lead cadmium telluride (PbCd<sub>4</sub>Te<sub>5</sub>) (R3m); SevenNet-l3i5+D3(BJ) (machine-learned potential); cell volume (hexagonal axes, Z = 3) 1105 Å³
Na2La2Ti3O10 (I4/mmm); DFT-r2SCAN; cell volume 422.3 Å³; number of formula units Z 2
LaPtAsF (P4/nmm); PET-MAD-S 1.6 (machine-learned potential) (remark: doubtful: it relaxed to a cell whose proportions differ from the given one's by over 8%); unit cell volume (8 atoms) 145.4 Å³
hafnium zirconium nitride (Hf<sub>3</sub>Zr<sub>2</sub>N<sub>5</sub>) (R-3m); PET-OMat-S (machine-learned potential); unit cell volume (hexagonal axes) 355.4 Å³; number of formula units Z 3
TiS2 (P-3m1); PBE+D3(BJ); conventional cell volume 53.63 Å³; number of atoms in the cell 3
Ta2NbWAg2 (Cmmm, no. 65); DFT-HSE06; unit cell volume 211.3 Å³; number of formula units Z 2
WSiC2 (P3m1); DFT-PBE; conventional cell volume (8 atoms) 93.71 Å³; volume per atom 11.71 Å³
Pb3CdSSe3 (R3m); SevenNet-l3i5 (machine-learned potential); unit-cell volume (hexagonal axes) 660.7 Å³; number of formula units Z 3
CaNi3Cu2 (Cmmm); DFT-PBEsol; unit cell volume 162.9 Å³; number of atoms in the cell 12
intermetallic CuAl (P4/mmm); PBE+rVV10L; volume of the conventional unit cell 26.76 Å³; number of formula units Z 1
rubidium tin oxide (Rb<sub>2</sub>SnO<sub>2</sub>) (P2<sub>1</sub>2<sub>1</sub>2<sub>1</sub>); DFT-PBE; conventional cell volume (Z = 4) 517.6 Å³
LaMnFeCrN<sub>4</sub> (P2<sub>1</sub>/c); DFT-r2SCAN; conventional cell volume 784.0 Å³; number of atoms in the cell 64
Zr<sub>3</sub>S<sub>4</sub>Se<sub>2</sub> (Cm); rVV10; unit cell volume 434.1 Å³; number of formula units Z 2; volume per atom 24.11 Å³
K<sub>12</sub>Mg<sub>11</sub>AlTe<sub>12</sub>SCl<sub>11</sub> (P1); r2SCAN+rVV10; volume of the unit cell 1433 Å³; number of formula units Z 1
tungsten tetrabromide oxide (WOBr<sub>4</sub>) (I4); r2SCAN+rVV10; volume of the unit cell (Z = 2) 314.5 Å³
C<sub>4</sub>H<sub>16</sub>Cl<sub>6</sub>N<sub>2</sub>Pt (Immm); r2SCAN+rVV10; unit cell volume (58 atoms) 764.1 Å³
copper(I) gallium oxide (CuGaO<sub>2</sub>) (P3m1); DFT-PBE; unit cell volume (4 atoms) 50.10 Å³
Si3Ge (P-4m2); PET-OMat-S (machine-learned potential); cell volume V (4 atoms) 84.51 Å³
CuMg<sub>31</sub>Ti<sub>7</sub>NbN<sub>32</sub> (P1); r2SCANh; volume of the unit cell 851.0 Å³; number of atoms in the cell 72
cesium hexafluoroiodate(V) (CsIF<sub>6</sub>) (R-3m); SevenNet-l3i5 (machine-learned potential); unit cell volume (hexagonal axes, 24 atoms) 488.6 Å³; volume per atom 20.36 Å³
BaMnAu2 (P4/mmm); DFT-PBEsol; volume of the conventional unit cell 87.89 Å³; number of atoms in the cell 4; volume per atom 21.97 Å³
C<sub>15</sub>H<sub>10</sub>Br<sub>2</sub>O (P-1); r2SCAN+rVV10; cell volume V (56 atoms) 641.2 Å³; volume per atom 11.45 Å³
tetragonal thallium indium telluride (I4/mcm); DFT (LDA); volume of the unit cell 494.9 Å³; number of formula units Z 4
potassium tantalum niobium oxide (K<sub>2</sub>TaNbO<sub>6</sub>) (P4mm); DFT-PBE; unit cell volume 132.2 Å³; number of formula units Z 1